[r2SCAN] Y6C2SeS3 [C2/m]: CIELAB lightness L* = 55, a* = 0.00, CIELAB yellow-blue coordinate b* = -1, chroma in the CIE L*a*b* colour space = 1